MoNiAu2 [P4mm], (110) surface, 5.8 Å film | r2SCAN+rVV10 | WF: 4.88 eV
Sc2HfGe2 [P4/mbm], (100) surface, 3.6 Å film | HSE | WF: 3.55 eV
CsCl-type RhSc(111), terminated by a half-occupied layer of Rh, with Sc beneath | r²SCAN | WF: 3.64 eV
ZrHfN₂(0001) [P6₃/mmc, #194], terminated by a half-occupied layer of Zr, with N beneath | r²SCAN | WF: 3.84 eV
Cu5Cr2O10 [P-1], (010) surface, ending in O (out of CuO) over O (out of CrO), Cr (out of CrO), O, Cu (out of CuO) and O | r²SCAN | WF: 6.37 eV
BiRhSb(010) [P2₁/c, #14] | r2SCAN+rVV10 | WF: 4.57 eV
Al₂₀Cr₂La(111) [Fd-3m, #227], La-terminated, with 3 Al beneath | r²SCAN | WF: 3.58 eV
Au₂CaBa(110) [P4/mmm, #123], 10.6 Å thick film | r²SCAN | WF: 2.54 eV
NbS₂, atomically thin sheet, uniaxial strain ε_yy = +1%, y in-plane and ⊥ shortest lattice vector | WC | WF: 5.28 eV
Ni₂LaSi₂(001) [I4/mmm, #139], Si-terminated, with 2 Ni beneath | r²SCAN | WF: 4.80 eV
Ir₂Ti(013) [Immm, #71] | r²SCAN | WF: 4.89 eV
ZrHfO(10-2) [P2₁/c, #14] | r²SCAN | WF: 3.61 eV
RuMnAs(11-21) [P-62m, #189], terminated by 2 As, with 2 Mn beneath | r²SCAN | WF: 4.36 eV
Nb₂Ta₅, (101)-oriented film, thickness ≈ 10 Å, indexed as {710} in the underlying cubic cell, W substituted for the outermost Ta | TM | WF: 3.90 eV
Sn₄Pd₂CaSr(001) [Amm2, #38], Sr-terminated, with 2 Sn beneath | r²SCAN | WF: 2.46 eV
RuSr₃O₆(10-11) [R-3, #148], SrO-terminated, with O beneath | r²SCAN | WF: 3.61 eV
Mn₁₂Tm(101) [I-4m2, #119], Mn-terminated, with 2 Mn beneath | r²SCAN | WF: 4.08 eV
Co₂ErB₂(101) [I4/mmm, #139], terminated by a half-occupied layer of Er, with Co beneath | r²SCAN | WF: 3.46 eV
Ba3Ru2O9 [R-3m], (0001) surface | r²SCAN | WF: 4.12 eV
Nb₇B₄C₄(001) [Immm, #71], NbC-terminated, with NbC and Nb beneath | r²SCAN | WF: 3.15 eV
Zr₄CN₃(01-18) [R-3m, #166] | r²SCAN | WF: 2.38 eV
L12 Ni₃Mn(100) [Pm-3m, #221], MnNi-terminated, with 2 Ni beneath | r²SCAN | WF: 4.51 eV
AuBe [P213], (111) surface, ending in half a plane of Au over 3 Be | r²SCAN | WF: 4.55 eV
Zn₂Ca₃Ge₄(010) [C2/m, #12], 8.4 Å thick film | optB88-vdW | WF: 3.62 eV
Ga₂Rh₂Sr(111) [Fddd, #70] | r²SCAN | WF: 3.15 eV
FeGe₂, (100)-oriented film, thickness ~9 Å, Si replacing the outermost Ge atoms | GGA-PBEsol | WF: 4.83 eV
V3PdAu2 [C2/m], (001) surface | r²SCAN | WF: 4.64 eV
Zn₃Ca₅(001) [I4/mcm, #140], Zn-terminated, with 2 Ca beneath | r²SCAN | WF: 3.55 eV
In₂IrNd(100) [Cmcm, #63], In2IrNd-terminated, with In2IrNd beneath | r²SCAN | WF: 3.92 eV
Sn₂Co₂Ca(101) [I4/mmm, #139], 11.7 Å thick film | GGA-PBEsol | WF: 4.11 eV
ThCr2Si2-type Co₂PrP₂(101), P-terminated, with Co beneath | r²SCAN | WF: 4.67 eV
Cu₂HfSc₃(110) [P4mm, #99], 4.5 Å thick film | r²SCAN (remark: doubtful) | WF: 3.41 eV